Computed values

orthorhombic Ac2Hg5 in Cmcm, orthorhombic; r2SCAN meta-GGA; total magnetic moment per atom 0.0 μ_B/atom
cubic FeMnSnV in F-43m, cubic, with the lattice vectors of TaMnFeSn; DFT (PBEsol); total magnetic moment per atom 0.0 μ_B/atom
orthorhombic AlNi2O7Sr2Y in Ima2, orthorhombic; r²SCAN+U; total magnetic moment per atom 0.0 μ_B/atom
TlMnO2 in P-1; r²SCAN+U; total magnetic moment per atom 0.0 μ_B/atom